Calculated properties

G0W0 from HSE06 with spin-orbit coupling run on AlMoB MAB phase in Cmcm finished: E_inv (G0W0, negative for inverted bands) = -0.30 eV, energy margin of the class assignment at the G0W0 level = 0.30 eV
r2SCAN run on Sr2Ni4GaGe in Pmm2, 1 + 1 superlattice finished: ρ = 5.987 g/cm3, mean nearest-neighbour distance = 2.534 angstrom, lattice parameter a = 4.088 angstrom, unit cell dimension b = 6.578 angstrom, unit-cell edge length c = 5.697 angstrom, Ge–neighbour distance averaged over the 6 closest atoms = 2.388 angstrom
r2SCAN run on Al4CoSr in Pmma, spin-orbit: if heavy finished: phonon-limited resistivity along the most conductive direction at 300 K = 18.13 μΩ-cm, ratio of the resistivity along the least conductive direction to that along the most conductive = 1.90, electrical resistivity due to phonon scattering at 77 K in the Ziman approximation, using r2SCAN with any correction for spin-orbit interaction = 2.57 μΩ-cm, phonon-limited TCR at 300 K (r2SCAN, including any SOC correction) = 0.390 % per K, τ_Drude (300 K, r2SCAN, SOC-corrected where applicable) = 15.6 fs, plasma frequency (r2SCAN, with any SOC correction) = 3.63 eV
r2SCAN run on Ho(SeO3)F in P21/c, at 300 K finished: median mean free path of heat carriers = 24 nm, median phonon group velocity (heat-carrying modes) = 2.3 km s⁻¹, median phonon lifetime (heat-carrying modes) = 8.4 ps